Simulation summary

Cd2CsAs2 [I4/mmm, no. 139] by r²SCAN, from the Fermi surface → mean plasma energy ħω_p 2.72 eV